We ran r²SCAN on La6AgAl (I4/mmm) and found that its compression modulus is 38 GPa.
When tetragonal InYLa2 (No. 123) is calculated with r²SCAN, the compression modulus is 42 GPa.